Simulation summary

Formula & Space group & Functional & Result \\
\hline
rhombohedral Br4ORb6 & R-3c & r2SCAN+rVV10 & Δa/a (%) per 1% ΔV/V 0.39; % change in c per 1% change in cell volume 0.21 \\
monoclinic Se2SnSr & Cm & r2SCAN+rVV10 & Δa/a (%) per 1% ΔV/V 0.36; per cent change in b-axis length for a unit-cell volume change of 1 per cent 0.28; % change in c per 1% change in cell volume 0.36 \\
orthorhombic Gd2HfO5 & Pnma & r²SCAN & Δa/a (%) per 1% ΔV/V 0.39; per cent change in b-axis length for a unit-cell volume change of 1 per cent 0.27; % change in c per 1% change in cell volume 0.34 \\
orthorhombic Cu2S2SeSi & Imm2 & r²SCAN & Δa/a (%) per 1% ΔV/V 0.33; per cent change in b-axis length for a unit-cell volume change of 1 per cent 0.32; % change in c per 1% change in cell volume 0.35 \\